Simulation summary

## monoclinic VSn₂PtS₈ in P2/m, -2.4% uniaxial strain along [100]
PBEsol+DMFT results
electronic heat capacity coefficient γ: 25.49 mJ/(mol K²)

## MoPt3Co2 in P-6m2
PBEsol+DMFT results
electronic heat capacity coefficient γ: 123.60 mJ/(mol K²)